Simulation summary

ICl [P21/c] by PET-MAD (a learned potential that was trained on r2SCAN), at its own relaxed structure and not DFT's → heat of formation -0.20 eV atom⁻¹ [experiment: formation enthalpy -35 kJ/mol, or -0.181 eV/atom (monoclinic)]
Cu2AuAl [P4/mmm] by r2SCAN → ε″ (interband, 3 eV) 9.5, ε″ (interband, 5 eV) 5.8